crystal  symmetry  theory  remark  result
PbSn2MgTe4  Pmm2  r2SCAN  -  unit cell volume (Z = 1) 253.8 Å³; volume per atom 31.72 Å³
Sb4Se3Te3  Pmn21  PET-MAD-S 1.6+D3(BJ) (machine-learned potential)  -  unit cell volume 611.3 Å³; number of formula units Z 2
Sc2MoS  R-3m  LDA  -  unit cell volume (hexagonal axes) 207.8 Å³; number of formula units Z 3; volume per atom 17.31 Å³
SnTiO2Se  Pmm2  SevenNet-0 (machine-learned potential)  doubtful: it relaxed to a cell whose proportions differ from the given one's by over 8%  unit cell volume 89.90 Å³; number of formula units Z 1; volume per atom 17.98 Å³
beta-CaGe2  -  SevenNet-0 (machine-learned potential)  -  unit cell volume (hexagonal axes, 18 atoms) 433.7 Å³; volume per atom 24.09 Å³
Pb2GeSiO8  I-4  PBEsol  -  conventional cell volume (24 atoms) 264.1 Å³; volume per atom 11.00 Å³
Mg4GeSiO8  P3m1  rigid-ion Morse (force field)  -  unit cell volume (14 atoms) 155.3 Å³
Ag2Au6Ga  Immm  r2SCAN  -  cell volume 353.9 Å³; number of formula units Z 2
V6Si5  Ibam  r2SCAN  -  unit cell volume 568.9 Å³; number of formula units Z 4; volume per atom 12.93 Å³
LuCoTeSe  P3m1  PET-OMat-S (machine-learned potential)  doubtful: it relaxed to a cell whose proportions differ from the given one's by over 8%  volume of the unit cell (Z = 1) 92.31 Å³; volume per atom 23.08 Å³
Eu3Bi2  P-3m1  PBEsol  -  unit cell volume 178.2 Å³; number of atoms in the cell 5; volume per atom 35.65 Å³
Cu24Al7Pb  Imm2  r2SCAN  -  volume of the unit cell 794.9 Å³; number of atoms in the cell 64
Ag2Ta4O11  R-3c  r2SCAN  -  cell volume (hexagonal axes) 1241 Å³; number of atoms in the cell 102; volume per atom 12.17 Å³
In5P3As2  R3m  GFN1-xTB (tight binding)  -  cell volume (hexagonal axes) 813.6 Å³; number of formula units Z 3
CaCdC2O6  R-3  r2SCAN  -  unit-cell volume (hexagonal axes, Z = 3) 357.9 Å³
tetragonal Heusler Rh2FeSb  -  r2SCAN  -  unit cell volume 119.0 Å³; number of formula units Z 2
NiFe  R-3m  PBE  -  cell volume V (hexagonal axes, Z = 3) 67.94 Å³
Sr3GaIrO7  Cm  r2SCAN  -  conventional cell volume 632.6 Å³; number of atoms in the cell 48; volume per atom 13.18 Å³
Mg5SeS4  I4/mmm  HSE06  -  unit cell volume 362.6 Å³; number of formula units Z 2
Ge(NH2)2  P2_1  r2SCAN+rVV10  -  cell volume 133.1 Å³; number of atoms in the cell 14; volume per atom 9.510 Å³
Sb2O5  Pbam  r2SCAN  -  unit-cell volume 170.3 Å³; number of formula units Z 2
Sr3CrN4  Pnma  r2SCAN  -  cell volume V 501.1 Å³; number of atoms in the cell 32
NaSrSbCl6  P312  MACE-MPA-0+D3(BJ) (machine-learned potential)  -  conventional cell volume (9 atoms) 262.5 Å³
Ba2Mg2TeSe3  Pm  SevenNet-l3i5 (machine-learned potential)  -  unit cell volume (8 atoms) 243.2 Å³; volume per atom 30.41 Å³